First-principles data

- ZnBeSi2N4 (space group I-4), at 300 K: r²SCAN cubic forces at classical thermal displacements percent of harmonic 11, four phonon percent of heat carrying phonons scattering 2, tunnelling percent of conductivity 0.00
- glassy WO$_{3}$, O self-interstitial ($\mathrm{O_{i}}$), mean over sites: HSE06 (remark: this method failed its lab check; a learned potential made the glass) transition level above valence band (+1/0) 2.06 eV, transition level below conduction band (+1/0) 1.70 eV, transition level above valence band (-1/-2) 1.48 eV, transition level below conduction band (-1/-2) 2.28 eV, transition level above valence band (+1/-1) 2.35 eV, transition level below conduction band (+1/-1) 1.42 eV
- Na$_{12}$Sr$_{2}$CaC$_{9}$N$_{18}$ (space group P$\bar{3}$m1, #164): r²SCAN net moment 0.0 μB/atom
- ordered Hg$_{0.25}$Cd$_{0.75}$S$_{0.75}$Te$_{0.25}$ (space group R3m, #160): HSE06 (remark: doubtful: the gap is so narrow that the bands may be inverted) hole mass (harmonic mean over directions) 0.160 m_e
- Cu$_{2}$MnSrBaAs$_{2}$O$_{2}$ (space group I4mm, #107): r²SCAN+SOC orbital moments (spins along c, Cu) 0.006 μB, orbital moments (spins along a, Cu) 0.002 μB
- SrAl2SnO6 (space group P-3m1): r²SCAN+D3(BJ) energy of formation -2.7 eV/atom
- Ga$_{2}$Ni$_{4}$YCa$_{2}$ (space group C2/m, #12): r²SCAN colour CIELAB (L*) 79, colour CIELAB (a*) 1, colour CIELAB (b*) 2, colour CIELAB (C*) 2
- CuSrCsF$_{6}$ (space group Imma, #74): r²SCAN hole mass (along c) 11 m_e, hole mass (along b) 17 m_e, hole mass (along a) 38 m_e
- InGaSeTe (space group P3m1), -0.5% biaxial strain in the (0001) plane: r²SCAN+D4+SOC volume 30 Å³/atom
- SrHAt (space group P4/nmm): r²SCAN+rVV10 electrons per atom (filled shells, H 1s) 1.7, band centre from the valence band top (filled shells, H 1s) -1.88 eV, electrons per atom (filled shells, At 6p) 5.7, band centre from the valence band top (filled shells, At 6p) -1.60 eV
- antifluorite Mg2Sn (space group Fm-3m): r²SCAN+rVV10 shear modulus 37 GPa, Young's modulus 88 GPa; vs experiment: shear modulus = 34.2 GPa (Voigt average from measured stiffnesses)
- tetragonal yttrium tantalate (space group I4$_{1}$/a, #88), F at the O position (FO): r²SCAN with HSE06 band edges zero phonon line (hole capture at charge 0) 4.92 eV, relaxation energy (hole capture at charge 0) 1.04 eV, mean phonon energy (hole capture at charge 0) 74 meV, lower bound on the Huang Rhys factor (hole capture at charge 0) 14.0, classical barrier to nonradiative capture (hole capture at charge 0) 3.64 eV, emission peak if radiative (hole capture at charge 0) 3.89 eV
- In$_{0.75}$Al$_{0.25}$As$_{0.1875}$P$_{0.8125}$/In$_{x}$Ga$_{1-x}$As (x = 0.375), (001) orientation, at the in-plane lattice constant of InP: HSE06+SOC electron barrier from the first layer into the second -0.528 eV, hole barrier from the first layer into the second -0.474 eV, calculated first layer's gap 1.605 eV, calculated second layer's gap 0.602 eV
- glassy Te-As-Si (33 at.% As and 19 at.% Si, balance Te): a learned potential density 4.659 g/cm³, number density 30.728 atoms/nm³, mean coordination 2.749
- WGe$_{2}$/AlAs (110): r²SCAN with HSE06 band edges (remark: this method failed a lab check: a barrier's change between two contacts on one III–V crystal; this method failed a lab check: a barrier's change between two nitrides or other such compounds on Si or Ge) electron barrier 0.96 eV, hole barrier 1.03 eV
- Pt$_{7}$TiSi$_{2}$ (space group I4/mmm, #139): r²SCAN bulk modulus 241 GPa
- glassy Nb$_{2}$O$_{5}$, interstitial Cl atom ($\mathrm{Cl_{i}}$), mean over sites: HSE06 (remark: this method missed its lab check; a learned potential made the glass) vertical level above valence band (charge 0 to -1) 3.38 eV, vertical level below conduction band (charge 0 to -1) 0.94 eV, vertical level above valence band (charge -1 to 0) 0.12 eV, vertical level below conduction band (charge -1 to 0) 4.21 eV
- C$_{10}$H$_{4}$O$_{4}$Pb (space group P$\bar{1}$, #2): r²SCAN+rVV10 hole density of states mass 6.4 m_e, effective density of valence states at 300 K 4.1e+20 per cm³, distance to the next valence band 0.04 eV
- Sr6YFe(BO3)6 (space group R-3): r²SCAN+U volume 12 Å³/atom
- C$_{10}$H$_{13}$NO$_{4}$ (space group P$\bar{1}$, #2): r²SCAN+rVV10 energy above hull 187 meV/atom, cohesive energy 4.76 eV/atom, density 1.46 g/cm³
- W$_{2}$Y$_{2}$O$_{7}$ (space group C2/m, #12): r²SCAN+U, with HSE06's ε∞ highest vibration at Γ, with the longitudinal shift 788 cm⁻¹, largest principal refractive index 2.54
- Zr6CO (space group R32): r²SCAN mean Bader basin volume (Zr) 20.5 Å³, mean Bader basin volume (C) 14.9 Å³, mean Bader basin volume (O) 10.6 Å³
- Ca$_{4}$GeN$_{4}$ (space group P$\bar{1}$, #2): r²SCAN bulk over shear modulus 2.16, longitudinal sound speed 6.67 km/s, transverse sound speed 3.57 km/s, mean sound speed 3.99 km/s, Debye temperature 479 K, minimum lattice thermal conductivity 1.3 W/(m K)
- Bi$_{5}$Ba$_{5}$O$_{13}$ (space group C2, #5): r²SCAN electron density of states mass 1.2 m_e, effective density of conduction states at 300 K 3.3e+19 per cm³, distance to the next conduction band 0.21 eV, hole mass 0.53 m_e, hole density of states mass 0.57 m_e, effective density of valence states at 300 K 1.1e+19 per cm³